{"formula": "tetragonal Ti5W4", "sg": "I4/mmm, #139", "xc": "PET-OMAD-S (machine-learned potential)", "atomic volume [Å³/atom]": 16}
{"formula": "orthorhombic BrCl5GeRbTl", "sg": "Imm2, #44", "xc": "DFT-HSE06", "atomic volume [Å³/atom]": 29}